Calculated properties

DFT (r2SCAN) gives K2NaRhF6 in Fm-3m a mean atoms-in-molecules (AIM) charge on K of 0.91 e, a mean atoms-in-molecules (AIM) charge on Na of 0.90 e, a mean atoms-in-molecules (AIM) charge on Rh of 1.65 e and a mean atoms-in-molecules (AIM) charge on F of -0.73 e. DFT (r2SCAN) gives Ti3BTe in P21/m a mean atoms-in-molecules (AIM) charge on Ti of 0.96 e, a mean atoms-in-molecules (AIM) charge on B of -1.39 e and a mean atoms-in-molecules (AIM) charge on Te of -1.50 e. r²SCAN+rVV10 predicts that C8H6Cl2CuN2 in C2/m has a mean atoms-in-molecules (AIM) charge on Cu of 1.03 e, a mean atoms-in-molecules (AIM) charge on C of 0.27 e, a mean atoms-in-molecules (AIM) charge on N of -1.28 e, a mean atoms-in-molecules (AIM) charge on H of 0.11 e and a mean atoms-in-molecules (AIM) charge on Cl of -0.63 e. DFT (r2SCAN) gives Ca2Ag3Ge in Fmmm a mean atoms-in-molecules (AIM) charge on Ca of 1.42 e, a mean atoms-in-molecules (AIM) charge on Ag of -0.67 e and a mean atoms-in-molecules (AIM) charge on Ge of -0.84 e. r²SCAN+rVV10 predicts that PrBr$_3$ (praseodymium bromide) in #176 has a mean atoms-in-molecules (AIM) charge on Pr of 2.06 e and a mean atoms-in-molecules (AIM) charge on Br of -0.69 e. DFT (r2SCAN) predicts that YAu$_3$Zn$_2$ in #194 has a mean atoms-in-molecules (AIM) charge on Y of 1.85 e, a mean atoms-in-molecules (AIM) charge on Au of -0.90 e and a mean atoms-in-molecules (AIM) charge on Zn of 0.42 e. r²SCAN+rVV10 predicts that K$_2$GeBr$_2$Cl$_2$ in #139 has a mean atoms-in-molecules (AIM) charge on K of 0.88 e, a mean atoms-in-molecules (AIM) charge on Ge of 1.12 e, a mean atoms-in-molecules (AIM) charge on Br of -0.73 e and a mean atoms-in-molecules (AIM) charge on Cl of -0.70 e. DFT (r2SCAN) predicts that Zn$_2$Al in #164 has a mean atoms-in-molecules (AIM) charge on Zn of -0.21 e and a mean atoms-in-molecules (AIM) charge on Al of 0.42 e. r²SCAN+U predicts that SrCrTi(PO$_4$)$_3$ in #161 has a mean atoms-in-molecules (AIM) charge on Sr of 1.73 e, a mean atoms-in-molecules (AIM) charge on Cr of 2.03 e, a mean atoms-in-molecules (AIM) charge on Ti of 2.51 e, a mean atoms-in-molecules (AIM) charge on P of 3.90 e and a mean atoms-in-molecules (AIM) charge on O of -1.50 e. DFT (r2SCAN) predicts that AlTi$_4$N$_3$ MAX phase has a mean atoms-in-molecules (AIM) charge on Al of -0.82 e, a mean atoms-in-molecules (AIM) charge on Ti of 1.59 e and a mean atoms-in-molecules (AIM) charge on N of -1.84 e. DFT (r2SCAN) predicts that AuIn$_8$Bi$_2$ in #12 has a mean atoms-in-molecules (AIM) charge on Au of -1.03 e, a mean atoms-in-molecules (AIM) charge on In of 0.21 e and a mean atoms-in-molecules (AIM) charge on Bi of -0.31 e. DFT (r2SCAN) gives CsTl$_2$InF$_6$ in #166 a mean atoms-in-molecules (AIM) charge on Cs of 0.93 e, a mean atoms-in-molecules (AIM) charge on Tl of 0.85 e, a mean atoms-in-molecules (AIM) charge on In of 2.16 e and a mean atoms-in-molecules (AIM) charge on F of -0.80 e.